Calculations on L10 PdCd with DFT (r2SCAN) yield an electrical resistivity of a square nanowire 8 nm wide at 300 K (r2SCAN) of 13.3 μΩ·cm.
Calculations on NaTi2CO2 (P-3m1, #164) with DFT (r2SCAN) yield an electrical resistivity of a square nanowire 8 nm wide at 300 K (r2SCAN) of 28.0 μΩ·cm.